Simulation summary

MnAl6 (Cmcm), -2.4% uniaxial strain along [010] / r2SCAN-L / DOS within ~0.4 eV of EF 0.317 states/eV per atom